First-principles data

[r²SCAN] ScMg2CBi [P4/mmm]: states at Fermi level with spin-orbit coupling = 0.09 per eV per atom